First-principles data

* Zr$_{2}$La$_{2}$O$_{7}$ pyrochlore, for T = 300 K: r2SCAN meta-GGA lattice thermal conductivity (k$_{L}$) 2.3 W/m·K, κ$_{L}$ (isotopically pure) 2.3 W/m·K, polycrystalline lattice thermal conductivity (100 nm grain size) 1.8 W/m·K, thermal diffusivity α (lattice only) 1.0 mm²/s, isochoric heat capacity Cv 2.34 MJ/(m³ K), anharmonic linewidth/frequency (heat-capacity-weighted, %) 4.6; vs measured: thermal conductivity = 1.56 W/(m K) (pyrochlore)
* Y2Cu2O5 (Pnma), at 300 K: r2SCAN meta-GGA κ$_{L}$,a 6.6 W/m·K, b-axis lattice thermal conductivity 6.7 W/m·K, LTC along the c-axis 6.8 W/m·K
* δ-Al$_{3}$Pd$_{2}$, for T = 600 K: r2SCAN meta-GGA (remark: metallic, and in good metals electrons carry most of the heat; the lattice part leaves out scattering by electrons, so may be too high) κ$_{L}$,a 4.2 W/m·K, b-axis lattice thermal conductivity 4.2 W/m·K, LTC along the c-axis 4.5 W/m·K
* AgGeSbO$_{5}$ (C2/c, no. 15), for T = 300 K: r2SCAN meta-GGA κ$_{L}$,a 3.0 W/m·K, b-axis lattice thermal conductivity 2.5 W/m·K, LTC along the c-axis 2.6 W/m·K
* AlNiNd$_{3}$S$_{7}$ (P6$_{3}$, no. 173), for T = 600 K: r2SCAN meta-GGA lattice thermal conductivity (k$_{L}$) 0.99 W/m·K, κ$_{L}$ (isotopically pure) 0.99 W/m·K, polycrystalline lattice thermal conductivity (100 nm grain size) 0.84 W/m·K, thermal diffusivity α (lattice only) 0.53 mm²/s, isochoric heat capacity Cv 1.85 MJ/(m³ K), anharmonic linewidth/frequency (heat-capacity-weighted, %) 4.9
* Ba$_{3}$GeS$_{5}$ (Pnma, no. 62), for T = 300 K: r2SCAN+rVV10 lattice thermal conductivity (k$_{L}$) 0.89 W/m·K, κ$_{L}$ (isotopically pure) 0.91 W/m·K, polycrystalline lattice thermal conductivity (100 nm grain size) 0.71 W/m·K, thermal diffusivity α (lattice only) 0.64 mm²/s, isochoric heat capacity Cv 1.40 MJ/(m³ K), anharmonic linewidth/frequency (heat-capacity-weighted, %) 3.8
* Al$_{3}$CuAs$_{2}$Se$_{2}$ (P$\bar{4}$m2, no. 115), for T = 300 K: r2SCAN meta-GGA κ$_{L}$,a 12 W/m·K, b-axis lattice thermal conductivity 12 W/m·K, LTC along the c-axis 5.6 W/m·K
* MgB$_{2}$O$_{4}$ (Pbcn, no. 60), for T = 600 K: r2SCAN meta-GGA κ$_{L}$,a 2.5 W/m·K, b-axis lattice thermal conductivity 8.4 W/m·K, LTC along the c-axis 2.3 W/m·K
* ordered Ba$_{0.25}$Sr$_{0.75}$S (Cmmm, no. 65), for T = 300 K: r2SCAN+rVV10 κ$_{L}$,a 6.8 W/m·K, b-axis lattice thermal conductivity 6.1 W/m·K, LTC along the c-axis 7.7 W/m·K
* Al4C2SeS (I-4), at 300 K: r2SCAN meta-GGA lattice thermal conductivity (k$_{L}$) 33 W/m·K, κ$_{L}$ (isotopically pure) 36 W/m·K, polycrystalline lattice thermal conductivity (100 nm grain size) 15 W/m·K, thermal diffusivity α (lattice only) 17 mm²/s, isochoric heat capacity Cv 1.95 MJ/(m³ K), anharmonic linewidth/frequency (heat-capacity-weighted, %) 0.35
* FeGeMoO6 (P42nm), at 600 K: r2SCAN+U lattice thermal conductivity (k$_{L}$) 6.8 W/m·K, κ$_{L}$ (isotopically pure) 6.9 W/m·K, polycrystalline lattice thermal conductivity (100 nm grain size) 5.3 W/m·K, thermal diffusivity α (lattice only) 1.9 mm²/s, isochoric heat capacity Cv 3.67 MJ/(m³ K), anharmonic linewidth/frequency (heat-capacity-weighted, %) 3.9
* Ba3Sr3NbO8 (R-3m), at 300 K: r2SCAN meta-GGA (remark: metallic, and in good metals electrons carry most of the heat; the lattice part leaves out scattering by electrons, so may be too high) κ$_{L}$,a 1.3 W/m·K, b-axis lattice thermal conductivity 1.3 W/m·K, LTC along the c-axis 1.6 W/m·K
* NaAlO2 (Pna21), at 600 K: r2SCAN meta-GGA lattice thermal conductivity (k$_{L}$) 4.6 W/m·K, κ$_{L}$ (isotopically pure) 4.6 W/m·K, polycrystalline lattice thermal conductivity (100 nm grain size) 3.6 W/m·K, thermal diffusivity α (lattice only) 1.5 mm²/s, isochoric heat capacity Cv 3.05 MJ/(m³ K), anharmonic linewidth/frequency (heat-capacity-weighted, %) 3.9
* Re$_{2}$CoBa$_{4}$O$_{12}$ (R$\bar{3}$m, no. 166), for T = 600 K: r2SCAN+U κ$_{L}$,a 2.0 W/m·K, b-axis lattice thermal conductivity 2.0 W/m·K, LTC along the c-axis 1.4 W/m·K
* CdNaPO$_{4}$ (Pnma, no. 62), for T = 300 K: r2SCAN meta-GGA κ$_{L}$,a 2.2 W/m·K, b-axis lattice thermal conductivity 3.3 W/m·K, LTC along the c-axis 2.7 W/m·K
* FeMg$_{2}$TeO$_{6}$ (P1, no. 1), for T = 300 K: r2SCAN+U κ$_{L}$,a 8.2 W/m·K, b-axis lattice thermal conductivity 7.9 W/m·K, LTC along the c-axis 7.8 W/m·K
* ScLa$_{3}$S$_{6}$ (Pnnm, no. 58), for T = 300 K: r2SCAN meta-GGA lattice thermal conductivity (k$_{L}$) 2.0 W/m·K, κ$_{L}$ (isotopically pure) 2.0 W/m·K, polycrystalline lattice thermal conductivity (100 nm grain size) 1.6 W/m·K, thermal diffusivity α (lattice only) 1.2 mm²/s, isochoric heat capacity Cv 1.62 MJ/(m³ K), anharmonic linewidth/frequency (heat-capacity-weighted, %) 2.0
* Au$_{2}$Sr$_{4}$BaO$_{8}$ (I4/mmm, no. 139), for T = 300 K: r2SCAN meta-GGA lattice thermal conductivity (k$_{L}$) 4.1 W/m·K, κ$_{L}$ (isotopically pure) 4.1 W/m·K, polycrystalline lattice thermal conductivity (100 nm grain size) 3.0 W/m·K, thermal diffusivity α (lattice only) 1.8 mm²/s, isochoric heat capacity Cv 2.26 MJ/(m³ K), anharmonic linewidth/frequency (heat-capacity-weighted, %) 2.8
* MnBi$_{2}$CaO$_{6}$ (R3, no. 146), for T = 300 K: r2SCAN+U lattice thermal conductivity (k$_{L}$) 1.8 W/m·K, κ$_{L}$ (isotopically pure) 1.8 W/m·K, polycrystalline lattice thermal conductivity (100 nm grain size) 1.5 W/m·K, thermal diffusivity α (lattice only) 0.70 mm²/s, isochoric heat capacity Cv 2.51 MJ/(m³ K), anharmonic linewidth/frequency (heat-capacity-weighted, %) 6.1
* Mg2PdO4 (Cmmm), at 600 K: r2SCAN meta-GGA lattice thermal conductivity (k$_{L}$) 12 W/m·K, κ$_{L}$ (isotopically pure) 12 W/m·K, polycrystalline lattice thermal conductivity (100 nm grain size) 8.9 W/m·K, thermal diffusivity α (lattice only) 3.3 mm²/s, isochoric heat capacity Cv 3.52 MJ/(m³ K), anharmonic linewidth/frequency (heat-capacity-weighted, %) 2.5
* itsiite (CaBa$_{2}$Si$_{4}$B$_{2}$O$_{14}$), for T = 600 K: r2SCAN meta-GGA κ$_{L}$,a 1.6 W/m·K, b-axis lattice thermal conductivity 1.6 W/m·K, LTC along the c-axis 1.2 W/m·K
* TiCu3 (Pmmn), at 600 K: r2SCAN meta-GGA (remark: metallic, and in good metals electrons carry most of the heat; by r2SCAN, their part is 26 W/(m K) at 300 K; the lattice part leaves out scattering by electrons, so may be too high) lattice thermal conductivity (k$_{L}$) 3.0 W/m·K, κ$_{L}$ (isotopically pure) 3.0 W/m·K, polycrystalline lattice thermal conductivity (100 nm grain size) 2.6 W/m·K, thermal diffusivity α (lattice only) 0.92 mm²/s, isochoric heat capacity Cv 3.23 MJ/(m³ K), anharmonic linewidth/frequency (heat-capacity-weighted, %) 3.4
* Li$_{3}$P$_{7}$ (P2$_{1}$2$_{1}$2$_{1}$, no. 19), for T = 300 K: r2SCAN meta-GGA κ$_{L}$,a 0.92 W/m·K, b-axis lattice thermal conductivity 0.86 W/m·K, LTC along the c-axis 0.78 W/m·K
* VMg$_{2}$CaF$_{8}$ (Cmmm, no. 65), for T = 600 K: r2SCAN+U lattice thermal conductivity (k$_{L}$) 4.6 W/m·K, κ$_{L}$ (isotopically pure) 4.6 W/m·K, polycrystalline lattice thermal conductivity (100 nm grain size) 4.1 W/m·K, thermal diffusivity α (lattice only) 1.4 mm²/s, isochoric heat capacity Cv 3.17 MJ/(m³ K), anharmonic linewidth/frequency (heat-capacity-weighted, %) 5.3